Computed values

compound & symmetry & system & theory & energy of formation [eV per atom] \\
\hline
AlAs$_4$In$_3$ & Cm & P1-type order, 46% pairs of dissimilar atoms & PBEsol & -0.24 \\